First-principles data

formula; space group; case; functional; result
orthorhombic GdBrCl₂; No. 63; -; r2SCAN+rVV10; calculated E_g (direct) 3.00 eV
WS3; Pm-3m; +4.5% biaxial strain in the (001) plane, other dimensions held; GFN1-xTB (tight binding); frequency of the lowest Γ-point optical mode (negative values denote imaginary frequencies) -188.9 cm^-1
monoclinic Ba₂Sr₂Sn₃Si₅; No. 8; -; MACE-MPA-0 (machine-learned potential); frequency of the lowest Γ-point optical mode (negative values denote imaginary frequencies) 34.90 cm^-1
tetragonal TiAgAl₂; No. 119; -; PET-OMat-S (machine-learned potential); "c44 40.19 GPa; ν (Hill average) 0.334; polycrystalline P-wave velocity 5.340 km/s; polycrystalline shear wave velocity 2.669 km/s; θ_D from the mean sound velocity 350.4 K"
cubic CsPbBO₃; No. 198; -; a calculation of effective masses (r2SCAN on HSE06's structure, without spin-orbit coupling); "lowest hole effective mass in any crystal direction 3.30 mₑ; m_h* along the heaviest direction 3.30 mₑ; splitting between the top two valence bands at the VBM 0.10 eV; smallest vertical gap to the next band up among states near the conduction band edge 0.00 eV; closest approach in energy of the top valence band to the next lower band around the VBM 0.00 eV; splitting between the spin-up and spin-down conduction band minima 0.00 eV"
rhombohedral NaInO₂; No. 166; -; DFT (r2SCAN); compression modulus 105 GPa
trigonal Ti₂VCN₂; No. 156; -; PET-MAD-S 1.6 (machine-learned potential); E_f -1.5 eV per atom
Ho6RhAu2; P-62m; -; DFT (r2SCAN); average volume per atom 25 Å3/atom
kesterite Cu₂ZnGeSe₄; -; -; DFT (r2SCAN); "Debye sound velocity 2.60 km/s; fastest elastic wave speed in any crystal direction 4.73 km/s; min. single-crystal sound speed (all directions) 1.85 km/s; characteristic acoustic impedance of the polycrystalline material 24.6 MRayl; κ_min (Cahill, 300 K) 0.61 W/(m·K)"
rhombohedral Sr₂RuIr₃; No. 166; -; DFT (r2SCAN); E_f -0.2 eV per atom
tetragonal TlHg₂InTe₄; No. 121; -; r2SCAN+rVV10; "crystallographic density D_x 7.62 g/cm³; E_coh per atom 2.26 eV per atom; DOS at E_F 0.097 per eV per atom"
LiBeBN2; Cccm; -; DFT (r2SCAN); E_f -1.1 eV per atom